{"formula": "Tl", "sg": "Im-3m", "xc": "rev-vdW-DF2", "cell volume V (2 atoms) [Å³]": 61.03}
{"formula": "MnFe₂Ni₉", "sg": "#65", "xc": "PET-OMat-S (machine-learned potential)", "cell volume V (Z = 2) [Å³]": 266.6}
{"formula": "La₂PtGe", "sg": "#38", "xc": "HSE06", "cell volume V (Z = 2) [Å³]": 211.8}
{"formula": "ScInSe₂", "sg": "#166", "xc": "r2SCAN+rVV10", "cell volume V (hexagonal axes) [Å³]": 300.1, "number of formula units Z": 3}